crystal  space group  method  width of the hyperbolic region [eV]  mean interband ε″ (800–2500 nm)
Ga2Pd3Ca2  C2/m, No. 12  DFT-r2SCAN  0.00  35
SnSb11  P3m1, No. 156  r²SCAN+rVV10  0.00  55
Ga3Cu4PdY2  P-4m2, No. 115  DFT-r2SCAN  0.00  47
In4AuCa5  P4/mmm, No. 123  DFT-r2SCAN  0.00  20
Pt7CuGe2  I4/mmm  DFT-r2SCAN  0.00  54
In2Ga6Sn  P-3m1  DFT-r2SCAN  0.00  117
Ag3La4O4S4  I-42m, No. 121  DFT-r2SCAN  0.10  2.1
InAgLa  P-6m2, No. 187  DFT-r2SCAN  0.00  25
Zn5Au4Sc2  Fmmm, No. 69  DFT-r2SCAN  0.00  52
In4Sn5  C2/m  DFT-r2SCAN  0.00  67
Al12Cu7Ca2  P-3, No. 147  DFT-r2SCAN  0.00  56
Nb3AsN  Cmcm, No. 63  DFT-r2SCAN  0.00  52
Zn6Pt2Rh  C2/m, No. 12  DFT-r2SCAN  0.00  33
Bi4InSe7  P-3m1  r²SCAN+rVV10  0.00  9.1
SnGa2Pd  P2_1/m, No. 11  DFT-r2SCAN  0.00  54
RuMo4Zr9  P6_3/mmc, No. 194  DFT-r2SCAN  0.00  62